DFT-r2SCAN predicts that Ti2Ru3Sn [P4/mmm] has an interband contribution to ε_2 at 0.5 eV of 13, an interband contribution to ε_2 at 0.75 eV of 13, an interband contribution to ε_2 at 1 eV of 19, an interband contribution to ε_2 at 1.25 eV of 22, an interband contribution to ε_2 at 1.5 eV of 27 and an interband contribution to ε_2 at 2 eV of 28. DFT-r2SCAN predicts that PtAgZn2 [Fm-3m] has an interband contribution to ε_2 at 3 eV of 4.8 and an interband contribution to ε_2 at 5 eV of 5.1. DFT-r2SCAN predicts that RuCuAl2 [Cmme] has an interband contribution to ε_2 at 0.5 eV of 39, an interband contribution to ε_2 at 0.75 eV of 26, an interband contribution to ε_2 at 1 eV of 24, an interband contribution to ε_2 at 1.25 eV of 14, an interband contribution to ε_2 at 1.5 eV of 13 and an interband contribution to ε_2 at 2 eV of 14. DFT-r2SCAN predicts that Y4CuSe2S [P2/m] has an interband contribution to ε_2 at 3 eV of 5.2 and an interband contribution to ε_2 at 5 eV of 5.1. DFT-r2SCAN gives MgMoRu2 [P4/mmm] an interband contribution to ε_2 at 3 eV of 28 and an interband contribution to ε_2 at 5 eV of 11. DFT-r2SCAN predicts that TaNb4Ir5 [P4/mmm] has an interband contribution to ε_2 at 3 eV of 27 and an interband contribution to ε_2 at 5 eV of 14. DFT-r2SCAN gives ScZn3 [Pnma] an interband contribution to ε_2 at 0.5 eV of 60, an interband contribution to ε_2 at 0.75 eV of 38, an interband contribution to ε_2 at 1 eV of 34, an interband contribution to ε_2 at 1.25 eV of 36, an interband contribution to ε_2 at 1.5 eV of 29 and an interband contribution to ε_2 at 2 eV of 23. DFT-r2SCAN gives YGa [Pm-3m] an interband contribution to ε_2 at 3 eV of 14 and an interband contribution to ε_2 at 5 eV of 4.8. DFT-r2SCAN gives Mn2CoGe [P4/mmm] an interband contribution to ε_2 at 0.5 eV of 27, an interband contribution to ε_2 at 0.75 eV of 23, an interband contribution to ε_2 at 1 eV of 25, an interband contribution to ε_2 at 1.25 eV of 23, an interband contribution to ε_2 at 1.5 eV of 21 and an interband contribution to ε_2 at 2 eV of 16. r²SCAN+rVV10 gives La2PtTe [R-3m] an interband contribution to ε_2 at 0.5 eV of 44, an interband contribution to ε_2 at 0.75 eV of 21, an interband contribution to ε_2 at 1 eV of 18, an interband contribution to ε_2 at 1.25 eV of 11, an interband contribution to ε_2 at 1.5 eV of 9.6 and an interband contribution to ε_2 at 2 eV of 3.5. DFT-r2SCAN gives La2NiAu [P21/m] an interband contribution to ε_2 at 3 eV of 12 and an interband contribution to ε_2 at 5 eV of 5.1. DFT-r2SCAN predicts that Hf4RhN2 [Cmcm] has an interband contribution to ε_2 at 3 eV of 10 and an interband contribution to ε_2 at 5 eV of 7.5.